Computed values

DFT-r2SCAN predicts that the (110) surface of Co4Pt5 (space group I4/mmm) (ending in Co over 2 Pt) has a surface energy per unit area of 1.91 J m⁻².
r2SCAN+U predicts that Cu2 Mo3 O12 (space group R-3c, no. 167) has a ρ_calc of 3.55 g cm⁻³ and a formation energy with respect to competing phases of 90 meV atom⁻¹.
As measured, N1 Ti1 (cubic, Fm-3m) has a density of 5.4 g/cm³ (293 K). As measured, N1 Ti1 (rock-salt, Fm-3m) has a cohesive energy of 6.7 eV per atom. DFT-r2SCAN gives N1 Ti1 (space group P6_3/mmc, no. 194) a ρ_calc of 5.38 g cm⁻³, an E_coh of 6.64 eV per atom and a DOS at EF of 0.322 per eV per atom.
r2SCAN+U and HSE06 predicts that Cl1 O4 P1 U1 (space group Cmcm, no. 63) has a position of the strongest infrared absorption band of 1091 cm^-1, an integrated IR intensity (strongest peak) of 1858 km/mol, a ΣI_IR of 7415 km/mol and a highest polar LO phonon frequency of 1215 cm^-1.
DFT-HSE06 gives MgIn2SiN4 (space group I-42m) a theoretical Eg (direct) of 2.676 eV.
DFT-HSE06 predicts that N on O's site in Ca2ZrTiSi2O10 (space group P-1) (site 2i at 0.39 0.24 0.57) has a (3+/2+) defect level above the top of the valence band of 0.69 eV, a (3+/2+) defect level below the bottom of the conduction band of 4.32 eV, a (2+/1+) defect level above the top of the valence band of 1.95 eV, a (2+/1+) defect level below the bottom of the conduction band of 3.07 eV, a (1+/1-) defect level above the top of the valence band of 2.32 eV and a (1+/1-) defect level below the bottom of the conduction band of 2.69 eV.
PBEsol+SOC predicts that BaSrCaRuO6 (space group F-43m) (remark: not the ground state) has a total magnetic moment per atom of 0.19 μB per atom.
r2SCAN shifted to the HSE06 gap gives Al2 O8 Si2 Sr1 (space group C2/c, no. 15) an energy at which direct absorption first reaches 1 per micrometre of 7.36 eV, a theoretical excess of the optical onset over the energy gap of 0.82 eV, an energy at which direct absorption first reaches 10 per micrometre of 8.23 eV, a direct absorption coefficient at 589 nm of 0.00 per μm and a photovoltaic efficiency limit of a 0.5 μm film from direct optical transitions of 0.0 %.
r2SCAN with HSE06 band edges gives O incorporated on the As sublattice in Al4 As4 Cd1 Se1 (space group R3m, no. 160) (Wyckoff position 3a (0, 0, 0.05)) a 0–0 transition energy for electron capture starting from charge state 0 of 1.28 eV, a Franck–Condon relaxation energy on electron trapping by the 0 charge state of 0.93 eV, a mean phonon energy ħω for electron capture at q = 0 of 17 meV, a lower bound on the Huang–Rhys factor S for electron capture in charge state 0 of 56.1 and a classical NMP barrier (e⁻ capture, initial charge state 0) of 0.03 eV.
DFT-r2SCAN predicts that Bi1 Ca2 O4 (space group Fd-3m, no. 227) has an electron density-of-states effective mass of 1.0 mₑ, a conduction-band effective DOS at 300 K of 2.7e+19 per cm³, a ΔE to next CB (same spin) of 0.22 eV, an effective mass of holes of 3.1 mₑ, a valence-band density-of-states effective mass of 4.5 mₑ and a Nv at 300 K of 2.4e+20 per cm³.
DFT-r2SCAN gives Hf4CN3 (space group R-3m) a CIELAB lightness of 92, a colour parameter a* of -7, a yellowness (b*) of 44 and a CIELAB chroma of 45.
DFT-HSE06 predicts that vanadium incorporated on the Si site in amorphous SiN1.333 (remark: this method failed its lab check in oxides; a learned potential made the glass; the carrier often lies away from the defect) has a σ of ε(-1/-2) − E_VBM over sites of 0.25 eV.
DFT-r2SCAN predicts that Ga1 O5 Sc1 Sr2 (space group Cmc2_1, no. 36) has a hull distance of 64 meV atom⁻¹, an E_coh of 5.75 eV per atom and a ρ_calc of 5.01 g cm⁻³.
r2SCAN+rVV10 gives Mg4Hg11NiS16 (space group Fmm2) a formation enthalpy of -0.55 eV per atom.
DFT-r2SCAN predicts that Mn1 Se2 Zn1 (space group R3m, no. 160) has a main component Vzz of the EFG tensor at Zn of 0.129 ×10²¹ V/m², an EFG asymmetry parameter η at the Zn site of 0.18, a Zn quadrupolar coupling magnitude of 0.381 MHz, a highest ν_NQR(Zn) of 0.114 MHz, a main component Vzz of the EFG tensor at Mn of -0.35 ×10²¹ V/m² and an EFG asymmetry parameter η at the Mn site of 0.79.
r2SCAN+rVV10 gives CsNa2Sb (space group Pmmn) a hull distance of 5 meV atom⁻¹, an E_coh of 2.02 eV per atom, a ρ_calc of 3.28 g cm⁻³ and a DFT+SOC formation energy of -0.563 eV per atom.
DFT-r2SCAN predicts that Co1 Ni1 Pt2 Ti2 Zn2 (space group P-4m2, no. 115) has an abs(m_spin) on Co (SOC) of 1.63 μB, an abs(m_spin) on Ni (SOC) of 0.00 μB and a net spin magnetisation including spin-orbit coupling of 0.00 μB per formula unit.
DFT-r2SCAN predicts that Dy5 Mg24 (space group I-43m, no. 217) has a plasma frequency of 2.67 eV, an rms Fermi velocity ⟨v_F²⟩^(1/2) of 3.28 ×10⁵ m/s and an interconnect figure of merit ρλ of 26.3 ×10⁻¹⁶ Ω m².
r2SCAN+rVV10 predicts that Br6 Nb1 Rb2 (space group I4/mmm, no. 139) has a hull distance of 0.0 meV atom⁻¹, an E_coh of 3.46 eV per atom and a ρ_calc of 4.26 g cm⁻³.
DFT-r2SCAN gives Au3 Ba2 Cu1 Ge4 (space group P-4m2, no. 115) an average volume per atom of 22.1 Å3/atom.
r2SCAN+rVV10 gives C2/m Nb2Se(001) on Cmcm Al2TiO5(011) (remark: this method failed a lab check: work of separation) an ideal work of separation (W_sep) of 0.76 J m⁻².
DFT-HSE06 predicts that Al1 Cu1 Hg2 Te4 (space group I-42m, no. 121) has an average volume per atom of 31.3 Å3/atom.
DFT-r2SCAN gives Cr3 Ni4 V9 (space group P4_2/mmc, no. 131) an average volume per atom of 12.4 Å3/atom.
DFT-HSE06 gives As1 Br2 Ca3 Cl1 (space group P4/mmm, no. 123) an average volume per atom of 29.2 Å3/atom.